First-principles data

Task: estimate the MACE-MPA-0 (machine-learned potential) result for Cd3MgS3Se (space group P3m1, #156).
Answer: cell volume 211.9 Å³ and number of formula units Z 1

Task: estimate the DFT (PBEsol) result for GeTiO4 (space group P2_1, #4).
Answer: unit cell volume 223.7 Å³ and number of atoms in the cell 12

Q: What does DFT (PBE) give for PbMn6Tb12 (space group Im-3, #204)?
A: The conventional cell volume (Z = 2) is 939.7 Å³ and the volume per atom is 24.73 Å³.

Q: What does DFT (PBEsol) give for Ga3PdSc4 (space group P4/mmm, #123)?
A: The cell volume is 143.7 Å³ and the number of formula units Z is 1.